DFT (r2SCAN) gives LaPd3In2 intermetallic in P6/mmm a calculated density of 9.12 g/cm3, an energy relative to the most stable decomposition products of 107 meV per atom, a cohesive energy E_c of 4.19 eV atom⁻¹ and a N(E_F) of 0.62 per eV per atom.